## Cs4Mg3H10 (Cmce)
r2SCAN results
NN Mg–H separation: 1.89 Å
NN Cs–H separation: 3.02 Å